DFT results

According to r2SCAN+rVV10, ScVTe2O8 (P21/c) has a magnetic moment of 0.00 μB/formula unit.

According to r2SCAN, CuGaGe2N4 (Pc) has a magnetic moment of 0.00 μB/formula unit.

At the r2SCAN+rVV10 level, tetragonal KEu<sub>2</sub>InS<sub>4</sub> (I-42m, #121) shows a magnetic moment of 14.0 μB/formula unit.

At the v2-sregTM level, CaMnFeSi2 (I-4m2) (remark: other calculations of this phase find no net moment) shows a magnetic moment of 3.59 μB/formula unit.

At the PBEsol level, rhombohedral Mn<sub>2</sub>Fe<sub>3</sub>Ni<sub>3</sub> (R-3m, #166) (remark: doubtful) shows a magnetic moment of 4.03 μB/formula unit.

According to HSE06, orthorhombic BiGaO<sub>3</sub> (Pcca, #54) has a magnetic moment of 0.00 μB/formula unit.

At the r2SCAN level, Ni6IrZn3Ga2 (P-3m1) (remark: the magnetic order is undecided) shows a magnetic moment of 2.19 μB/formula unit.

According to PBEsol+SOC, TiPt3SiGe (P-6m2) has a magnetic moment of 0.45 μB/formula unit.